{"formula": "NbO2", "sg": "C2", "xc": "DFT-r2SCAN", "distance between the nearest niobium and oxygen atoms [Å]": 1.81}
{"formula": "C5H2Br2S3", "sg": "P21/c", "xc": "r2SCAN+rVV10", "distance between the nearest carbon and hydrogen atoms [Å]": 1.09, "C–C nearest-neighbor distance [Å]": 1.36, "distance between the nearest carbon and sulfur atoms [Å]": 1.73, "distance between the nearest carbon and bromine atoms [Å]": 1.86}
{"formula": "Na3Li3Ti2F12", "sg": "P-1, No. 2", "xc": "r2SCAN+U", "distance between the nearest lithium and fluorine atoms [Å]": 1.83, "distance between the nearest titanium and fluorine atoms [Å]": 1.94, "distance between the nearest sodium and fluorine atoms [Å]": 2.35}
{"formula": "SrSc5In3", "sg": "P63/mcm, No. 193", "xc": "DFT-r2SCAN", "distance between the nearest scandium and indium atoms [Å]": 2.86, "Sc–Sc nearest-neighbor distance [Å]": 3.26, "Sr–Sr nearest-neighbor distance [Å]": 3.26}
{"formula": "NiCu2Zn", "sg": "P4/mmm, No. 123", "xc": "DFT-r2SCAN", "Cu–Cu nearest-neighbor distance [Å]": 2.51, "distance between the nearest nickel and zinc atoms [Å]": 2.51}
{"formula": "SrCu3O4", "sg": "Cmmm, No. 65", "xc": "DFT-r2SCAN", "distance between the nearest copper and oxygen atoms [Å]": 1.92, "distance between the nearest strontium and oxygen atoms [Å]": 2.64}
{"formula": "Y6Sb3TeSe2", "sg": "C2/m, No. 12", "xc": "r2SCAN+rVV10", "distance between the nearest yttrium and selenium atoms [Å]": 2.94, "distance between the nearest yttrium and antimony atoms [Å]": 2.98, "distance between the nearest yttrium and tellurium atoms [Å]": 3.06}
{"formula": "NaAgTiBr6", "sg": "P312, No. 149", "xc": "r2SCAN+rVV10", "distance between the nearest titanium and bromine atoms [Å]": 2.52, "distance between the nearest silver and bromine atoms [Å]": 2.81, "distance between the nearest sodium and bromine atoms [Å]": 2.95}
{"formula": "Y3Ga", "sg": "I-4, No. 82", "xc": "DFT-r2SCAN", "distance between the nearest yttrium and gallium atoms [Å]": 3.05}
{"formula": "CrAg3Au12", "sg": "P4/mmm, No. 123", "xc": "DFT-r2SCAN", "Au–Au nearest-neighbor distance [Å]": 2.87, "distance between the nearest chromium and gold atoms [Å]": 2.87, "distance between the nearest silver and gold atoms [Å]": 2.91}
{"formula": "MgAgAu6", "sg": "P-6m2, No. 187", "xc": "DFT-r2SCAN", "Au–Au nearest-neighbor distance [Å]": 2.86, "distance between the nearest silver and gold atoms [Å]": 2.89, "distance between the nearest magnesium and gold atoms [Å]": 2.89}
{"formula": "Li2SrVCl6", "sg": "R3", "xc": "r2SCAN+U", "distance between the nearest lithium and chlorine atoms [Å]": 2.45, "distance between the nearest vanadium and chlorine atoms [Å]": 2.50, "distance between the nearest strontium and chlorine atoms [Å]": 2.84}
{"formula": "Rb4Pa3NpO12", "sg": "Im-3m", "xc": "DFT-r2SCAN", "distance between the nearest neptunium and oxygen atoms [Å]": 2.17, "distance between the nearest protactinium and oxygen atoms [Å]": 2.18, "distance between the nearest rubidium and oxygen atoms [Å]": 3.09}
{"formula": "Zr4RhGe", "sg": "I422", "xc": "DFT-r2SCAN", "distance between the nearest rhodium and germanium atoms [Å]": 2.73, "distance between the nearest zirconium and rhodium atoms [Å]": 2.83}
{"formula": "Fe4O3F5", "sg": "Cmcm", "xc": "r2SCAN+U", "distance between the nearest iron and oxygen atoms [Å]": 1.89, "distance between the nearest iron and fluorine atoms [Å]": 2.01}
{"formula": "Li5InBr8", "sg": "F-43m, No. 216", "xc": "r2SCAN+rVV10", "distance between the nearest lithium and bromine atoms [Å]": 2.50, "distance between the nearest indium and bromine atoms [Å]": 2.54}